First-principles data

Compound; Space group; Theory; Result
barium ruthenium iridium silicide Ba₂RuIrSi₂; No. 115; r²SCAN+rVV10; "maximum ρλ over the transport axes 34.5 ×10⁻¹⁶ Ω m²; spin polarisation of the current 53 %"
Sr₃FeGe₂O₉; No. 164; r²SCAN+U; "maximum ρλ over the transport axes 104 ×10⁻¹⁶ Ω m²; spin polarisation of the current 73 %"
Sc3SnSe2; Immm; r²SCAN; maximum ρλ over the transport axes 22.7 ×10⁻¹⁶ Ω m²
Ti-Fe-Ni compound Ti₆FeNi; No. 139; r²SCAN; maximum ρλ over the transport axes 25.3 ×10⁻¹⁶ Ω m²
La-Pt-Ga compound La₃Pt₂Ga₃; No. 189; r²SCAN; maximum ρλ over the transport axes 24.8 ×10⁻¹⁶ Ω m²
SrMg2Au; Cmcm; r²SCAN; maximum ρλ over the transport axes 23.8 ×10⁻¹⁶ Ω m²
Ce-Sc-Ru compound CeSc₃Ru₃; No. 160; r²SCAN; maximum ρλ over the transport axes 24.9 ×10⁻¹⁶ Ω m²
titanium lead oxide Ti₆Pb₂O; No. 164; r²SCAN; maximum ρλ over the transport axes 31.2 ×10⁻¹⁶ Ω m²
Cu4CrS4; I-42m; r²SCAN; "maximum ρλ over the transport axes 144 ×10⁻¹⁶ Ω m²; spin polarisation of the current 100 %"
La-Rh-Pd compound La₃Rh₇Pd₂; No. 166; r²SCAN; maximum ρλ over the transport axes 19.8 ×10⁻¹⁶ Ω m²
Sc-Nb-Al compound Sc₆NbAl₅; No. 71; r²SCAN; maximum ρλ over the transport axes 62.7 ×10⁻¹⁶ Ω m²
U3Pt4Ga2; C2/m; r²SCAN; maximum ρλ over the transport axes 56.6 ×10⁻¹⁶ Ω m²
platinum telluride Pt₈Te; No. 139; r²SCAN; maximum ρλ over the transport axes 10.5 ×10⁻¹⁶ Ω m²
niobium disulphide (NbS₂); No. 187; r²SCAN+rVV10; "maximum ρλ over the transport axes 123 ×10⁻¹⁶ Ω m²; spin polarisation of the current 39 %"
palladium rhodium antimonide Pd₂RhSb; No. 123; r²SCAN; maximum ρλ over the transport axes 29.1 ×10⁻¹⁶ Ω m²
ScAu; Pnma; r²SCAN; maximum ρλ over the transport axes 24.7 ×10⁻¹⁶ Ω m²
La-Ga-Al compound La₂Ga₅Al; No. 38; r²SCAN; maximum ρλ over the transport axes 37.8 ×10⁻¹⁶ Ω m²
scandium aluminum antimonide Sc₅Al₂Sb; No. 140; r²SCAN; maximum ρλ over the transport axes 31.2 ×10⁻¹⁶ Ω m²
Ta2Au; Fmmm; r²SCAN; maximum ρλ over the transport axes 17.4 ×10⁻¹⁶ Ω m²
Ta-Co-Au compound Ta₂Co₂Au; No. 127; r²SCAN; maximum ρλ over the transport axes 21.6 ×10⁻¹⁶ Ω m²
Ba-Mg-Sn compound BaMg₂Sn₂; No. 139; r²SCAN; maximum ρλ over the transport axes 64.1 ×10⁻¹⁶ Ω m²
TaNbMo14; Cmmm; r²SCAN; maximum ρλ over the transport axes 8.13 ×10⁻¹⁶ Ω m²
LaNiPN; P4/nmm; r²SCAN; maximum ρλ over the transport axes 31.0 ×10⁻¹⁶ Ω m²
vanadium digermanide (VGe₂); No. 140; r²SCAN; maximum ρλ over the transport axes 18.3 ×10⁻¹⁶ Ω m²